{"compound": "TaTi on amorphous HfSiO4", "method": "r2SCAN with HSE06 band edges", "remark": "a learned potential made the glass; doubtful", "p-type barrier height [eV]": 4.798}
{"compound": "Ta8Cu", "space_group": "I4/mmm", "method": "r2SCAN+D3(BJ)-ATM+SOC", "DOS within ~0.2 eV of EF [states/eV per atom]": 0.877}
{"compound": "C2/c Al2Ge2O7(11-1) on I-42m Cu2ZnGeS4(103)", "method": "r2SCAN+rVV10 with HSE06 band edges", "valence band discontinuity ΔEv (positive if higher in Al₂Ge₂O₇) [eV]": -3.11, "conduction band discontinuity ΔEc (positive if higher in Al₂Ge₂O₇) [eV]": 0.88}
{"compound": "orthorhombic LaSbTe", "space_group": "Pnma, no. 62", "method": "r2SCAN+rVV10", "density of states effective mass for electrons [m0]": 0.53, "effective density of states at the conduction band edge at 300 K [per cm³]": 9.7e+18, "energy offset of the second conduction band from the first [eV]": 0.42, "hole mass [m0]": 0.38, "hole density-of-states effective mass [m0]": 0.70, "effective density of states in the valence band at 300 K [per cm³]": 1.5e+19}